Simulation summary

With r²SCAN, we obtain for C<sub>N</sub> (site 2 of 4) in ordered Sc<sub>0.875</sub>Ga<sub>0.125</sub>N (space group C2/m, no. 12) (site fraction 1/24) a ΔE<sub>sub</sub> of 4.11 eV.
With r2SCAN+U, we obtain for Mn<sub>2</sub>VF<sub>8</sub> (manganese vanadium fluoride) (space group I-42m, no. 121) a manganese 3d occupation number per atom of 5.1, an occupied Mn 3d band centre relative to the VBM of -2.02 eV, a vanadium 3d occupation number per atom of 2.7, an occupied V 3d band centre relative to the VBM of -3.85 eV, a fluorine 2p occupation number per atom of 5.6 and an occupied F 2p band centre relative to the VBM of -4.48 eV.
Calculations on ordered Zr<sub>0.75</sub>Ti<sub>0.25</sub>S<sub>2</sub> (space group R-3m, no. 166) with HSE06 + SOC yield a Seebeck coefficient α at 900 K without doping of -2 uV/K.
With r²SCAN, we obtain for CuV<sub>4</sub>O<sub>10</sub> (copper vanadium oxide) (space group C2/m, no. 12) a ρ of 3.94 g/cm^3, a decomposition energy (negative if stable) of 7 meV atom⁻¹, a cohesion energy of 5.73 eV/atom and an electronic density of states at the Fermi level N(E<sub>F</sub>) of 0.18 per eV per atom.
Calculations on Li<sub>2</sub>MgCl<sub>4</sub> (lithium magnesium chloride) (space group Cmmm, no. 65) with PBEsol+D3(BJ) (remark: doubtful) yield a hole eff. mass (directional harmonic avg.) of 1.632 m_0.
Calculations on Te<sub>Ge</sub> in BaGeTeO<sub>6</sub> (space group P-6c2, no. 188) with HSE06 (remark: further charges may be stable) yield a (2+/+) level relative to the valence band maximum of 2.95 eV, a (2+/+) level's depth below the conduction band minimum of 2.00 eV, a (+/0) level relative to the valence band maximum of 3.02 eV and a (+/0) level's depth below the conduction band minimum of 1.93 eV.
Calculations on SrNiRhSb<sub>2</sub> (strontium nickel rhodium antimonide) (space group P4/nmm, no. 129) with r²SCAN yield a plasma frequency of 4.39 eV, a r.m.s. Fermi speed of 5.53 ×10⁵ m/s, a ρ<sub>0λ</sub> product of 14.9 ×10⁻¹⁶ Ω m², a minimum unscreened plasma frequency of 2.98 eV, a maximum Drude plasma frequency of 4.94 eV and a ρ × λ (best axis) of 11.7 ×10⁻¹⁶ Ω m².
With r²SCAN, we obtain for intermetallic VNi (space group Pmma, no. 51) (remark: The state that began with all its spins parallel has moments of quite other sizes, and lies 51 meV per spin above this order in r2SCAN, which is far less than in the model. So its spins don't follow the model, and none of these values can be relied on) a Curie–Weiss θ of -279 K.